{"formula": "AlCuGeTe4", "sg": "I-4", "xc": "r²SCAN+rVV10 and r²SCAN", "second-order elastic constant C16 [GPa]": 0.0}
{"formula": "GaSrGeH (01-11) surface", "sg": "P3m1", "case": "terminated by Ga over Sr, from the bulk band edges", "xc": "DFT (r2SCAN)", "surface electron affinity χ [eV]": 3.11}
{"formula": "RhScY", "sg": "Pnma", "xc": "DFT (r2SCAN)", "Re εr at 633 nm wavelength": 0.24, "ε2 at 633 nm": 17}
{"formula": "chalcopyrite ZnGeSb2", "sg": "I-42d", "xc": "a fit to the RPA's screening (on r²SCAN's bands)", "inverse screening length μ [Å⁻¹]": 1.15}
{"formula": "NiMnCaP2", "sg": "I-4m2", "xc": "DFT (r2SCAN)", "calcium 3d density of states at the Fermi energy per eV per calcium atom": 0.20, "manganese 3d density of states at the Fermi energy per eV per manganese atom": 0.69, "nickel 3d density of states at the Fermi energy per eV per nickel atom": 0.56, "phosphorus 3p density of states at the Fermi energy per eV per phosphorus atom": 0.26}
{"formula": "Cr2VO5", "sg": "I41/amd", "case": "at 600 K", "xc": "r²SCAN+U", "grain-interior phonon thermal conductivity parallel to a at 100 nm grain size [W/(m·K)]": 7.4, "intragrain lattice thermal conductivity along b for a grain size of 100 nm [W/(m·K)]": 7.4, "single-grain lattice thermal conductivity κl (c axis, 100 nm grain) [W/(m·K)]": 2.6}
{"formula": "In5Ti4Sc", "sg": "P4/mmm", "xc": "PET-OMat-S (machine-learned potential)", "atomic volume [Å3/atom]": 19.8}
{"formula": "Bi2TeO6", "sg": "C2/c", "xc": "hybrid DFT (HSE06)", "formation energy per atom [eV atom⁻¹]": -0.96}
{"formula": "CaRhIr2Ga4", "sg": "R-3m", "xc": "DFT (r2SCAN)", "Rh 4d electron count per atom (filled states)": 8.4, "occupied Rh 4d band center relative to the Fermi level [eV]": -3.21, "Ir 5d electron count per atom (filled states)": 8.1, "occupied Ir 5d band center relative to the Fermi level [eV]": -3.03, "Ga 4s electron count per atom (filled states)": 1.1, "occupied Ga 4s band center relative to the Fermi level [eV]": -7.32}
{"formula": "C14H24AuKN2O6S2", "sg": "P-1", "xc": "r²SCAN+rVV10", "second-order elastic constant C45 [GPa]": -0.4, "second-order elastic constant C46 [GPa]": 0.5, "second-order elastic constant C56 [GPa]": 0.0}
{"formula": "KMnBiCl6", "sg": "P312", "case": "spins alternating (10-11) planes", "xc": "HSEsol", "largest atomic spin magnetic moment [μB]": 4.570}
{"formula": "luzonite-type InGa3P4", "sg": "P-43m", "case": "P on In's site", "xc": "DD-RSH-CAM", "(2+/1+) thermodynamic transition level above the valence band edge [eV]": 1.30, "(2+/1+) thermodynamic transition level below the conduction band edge [eV]": 0.85, "(1+/0) thermodynamic transition level above the valence band edge [eV]": 1.32, "donor ionization energy (1+/0) [eV]": 0.83, "acceptor ionization energy (0/1-) [eV]": 2.07, "(0/1-) thermodynamic transition level below the conduction band edge [eV]": 0.08}
{"formula": "TiK2Si3O9", "sg": "P63/m", "xc": "DFT (r2SCAN)", "dimensionless Fröhlich hole–phonon coupling constant": 8.01, "mean energy of the longitudinal polar phonons [meV]": 68}
{"formula": "Be3Te8SeO16F12", "sg": "Pm", "xc": "HSE06+D3", "theoretical Eg^dir [eV]": 5.24, "density [g cm⁻³]": 4.71}
{"formula": "double perovskite ScBa2SbO6", "case": "temperature: 300", "xc": "DFT (r2SCAN)", "phonon thermal conductivity κph in the direction where it is highest, from the Boltzmann equation with r2SCAN at 300 K [W/(m·K)]": 9.28, "directionally averaged lattice thermal conductivity κl at 300 K for a monoisotopic composition (Peierls–Boltzmann equation, r2SCAN) [W/(m·K)]": 9.33, "proportion of heat-carrying phonon scattering due to four-phonon interactions in an r2SCAN BTE calculation at 300 K [%]": 7.0, "mean free path above which phonons carry half of the heat at 300 K (Boltzmann transport, r²SCAN) [nm]": 63.8, "phononic thermal conductivity κph parallel to the crystallographic a axis at 300 K from the BTE at the r2SCAN level [W/(m·K)]": 9.28, "r2SCAN lattice thermal conductivity κL in the b direction at 300 K from the phonon Boltzmann equation [W/(m·K)]": 9.28}
{"formula": "CuLaO2", "sg": "P63/mmc", "xc": "DFT (r2SCAN)", "effective mass of electrons in the (001) plane [m₀]": 0.82, "me* along c [m₀]": 1.2}
{"formula": "IrN2O7", "sg": "P1", "xc": "r²SCAN+rVV10", "remark": "the magnetic order is undecided", "largest atom-resolved magnetic moment [μB]": 0.58, "μ0M [T]": 0.06, "magnitude of the spin polarization at the Fermi level [%]": 1, "FM stabilisation energy against the most favourable competing order [meV per magnetic atom]": -1}
{"formula": "interface between Rh (111) and scheelite-structured CaMoO4 (112)", "xc": "r²SCAN+rVV10", "remark": "this method failed a lab check: a work of adhesion's change between two substrates", "interface separation energy [J/m2]": 0.92, "work of adhesion (lesser of the work of separation and twice the metal surface energy) [J/m2]": 0.92, "contact angle θ [°]": 131}
{"formula": "CoGaGe2", "sg": "Cmcm", "xc": "DFT (r2SCAN)", "L* value": 79, "CIELAB red-green coordinate a*": 1, "CIE b*": -1, "chroma C*": 1}
{"formula": "aluminum monosulfide (AlS)", "sg": "R-3m", "xc": "r²SCAN+rVV10", "electron density-of-states effective mass [m₀]": 1.1, "conduction-band effective DOS at 300 K [cm^-3]": 2.7e+19, "spacing of the two lowest CBs [eV]": 1.33, "effective hole mass [m₀]": 0.74, "mdh* [m₀]": 3.0, "effective density of states in the valence band at 300 K [cm^-3]": 1.3e+20}
{"formula": "FrCs3Br4", "sg": "Cmmm", "case": "-2.25% biaxial strain in the (010) plane", "xc": "DFT (r2SCAN)", "atomic volume [Å3/atom]": 47.8}
{"formula": "tetragonal CaHI (001) with a cubic RbF (100) overlayer", "xc": "r²SCAN+rVV10 with HSE06 band edges", "valence band offset Ev(film) − Ev(substrate) [eV]": -1.22, "conduction band offset Ec(film) − Ec(substrate) [eV]": 2.60}
{"formula": "Ni7SbP2", "sg": "I4/mmm", "xc": "DFT (r2SCAN)", "ρλ product along the least favorable axis [×10⁻¹⁶ Ω m²]": 28.4}
{"formula": "NbSc4N5", "sg": "I4/m", "xc": "DFT (r2SCAN)", "bulk modulus K [GPa]": 237}